At the r²SCAN + spin-orbit coupling level, hole carriers in In<sub>7</sub>GaP<sub>8</sub> (F-43m) (remark: The undoped crystal's own electrons and holes change the coefficient by 10 μV/K or more up to 10¹⁸ per cm³ at 900 K, and the second set's often at heavier doping and lower temperature too. Those values hang on the gap, and on giving electrons and holes the same relaxation time. r2SCAN usually makes a gap too narrow. HSE06 gives these bands a gap of 1.42 eV) shows a Seebeck coefficient at 300 K (doping 1e+18 per cm³) of 520 μV/K, a Seebeck coefficient at 300 K (doping 1e+19 per cm³) of 326 μV/K, a Seebeck coefficient at 300 K (doping 1e+20 per cm³) of 158 μV/K and a Seebeck coefficient at 300 K (doping 1e+21 per cm³) of 48 μV/K.

According to HSE06 + spin-orbit coupling, hole carriers in chalcopyrite cadmium tin phosphide has a Seebeck coefficient at 300 K (doping 1e+18 per cm³) of 441 μV/K, a Seebeck coefficient at 300 K (doping 1e+19 per cm³) of 262 μV/K, a Seebeck coefficient at 300 K (doping 1e+20 per cm³) of 131 μV/K and a Seebeck coefficient at 300 K (doping 1e+21 per cm³) of 45 μV/K.

At the r²SCAN + spin-orbit coupling level, hole carriers in zinc silicate (I-42m) shows a Seebeck coefficient at 300 K (doping 1e+18 per cm³) of 640 μV/K, a Seebeck coefficient at 300 K (doping 1e+19 per cm³) of 442 μV/K, a Seebeck coefficient at 300 K (doping 1e+20 per cm³) of 249 μV/K and a Seebeck coefficient at 300 K (doping 1e+21 per cm³) of 93 μV/K.

According to HSE06 + spin-orbit coupling, electrons in SrMo2O4(AsO4)2 (P21/c) has a Seebeck coefficient at 300 K (doping 1e+18 per cm³) of -676 μV/K, a Seebeck coefficient at 300 K (doping 1e+19 per cm³) of -478 μV/K, a Seebeck coefficient at 300 K (doping 1e+20 per cm³) of -282 μV/K and a Seebeck coefficient at 300 K (doping 1e+21 per cm³) of -104 μV/K.

According to HSE06 + spin-orbit coupling, n-type carriers in LiRh<sub>2</sub>Si<sub>2</sub> (P4/mbm) has a Seebeck coefficient at 300 K (doping 1e+18 per cm³) of 1 μV/K, a Seebeck coefficient at 300 K (doping 1e+19 per cm³) of 1 μV/K, a Seebeck coefficient at 300 K (doping 1e+20 per cm³) of 1 μV/K and a Seebeck coefficient at 300 K (doping 1e+21 per cm³) of 0 μV/K.

At the r²SCAN + spin-orbit coupling level, hole carriers in TiGeTe<sub>6</sub> (C2/m) (remark: The undoped crystal's own electrons and holes change the coefficient by 10 μV/K or more up to 10¹⁹ per cm³ at 600 K and up to 10²⁰ at 900 K, and the second set's often at heavier doping and lower temperature too. Those values, of which some even have their sign reversed, hang on the gap, and on giving electrons and holes the same relaxation time. r2SCAN usually makes a gap too narrow. HSE06 gives these bands a gap of 0.48 eV) shows a Seebeck coefficient at 300 K (doping 1e+18 per cm³) of 521 μV/K, a Seebeck coefficient at 300 K (doping 1e+19 per cm³) of 328 μV/K, a Seebeck coefficient at 300 K (doping 1e+20 per cm³) of 143 μV/K and a Seebeck coefficient at 300 K (doping 1e+21 per cm³) of 7 μV/K.

At the r²SCAN + spin-orbit coupling level, electrons in LaBiO3 (R3c) shows a Seebeck coefficient at 300 K (doping 1e+18 per cm³) of -676 μV/K, a Seebeck coefficient at 300 K (doping 1e+19 per cm³) of -478 μV/K, a Seebeck coefficient at 300 K (doping 1e+20 per cm³) of -283 μV/K and a Seebeck coefficient at 300 K (doping 1e+21 per cm³) of -102 μV/K.

According to r²SCAN + spin-orbit coupling, n-type carriers in Ag<sub>2</sub>CuPO<sub>4</sub> (P1) (remark: The undoped crystal's own electrons and holes change the coefficient by 10 μV/K or more up to 10¹⁸ per cm³ at 600 K and up to 10¹⁹ at 900 K, and the second set's often at heavier doping and lower temperature too. Those values hang on the gap, and on giving electrons and holes the same relaxation time. r2SCAN usually makes a gap too narrow. HSE06 gives these bands a gap of 1.60 eV) has a Seebeck coefficient at 300 K (doping 1e+18 per cm³) of -507 μV/K, a Seebeck coefficient at 300 K (doping 1e+19 per cm³) of -311 μV/K, a Seebeck coefficient at 300 K (doping 1e+20 per cm³) of -130 μV/K and a Seebeck coefficient at 300 K (doping 1e+21 per cm³) of -27 μV/K.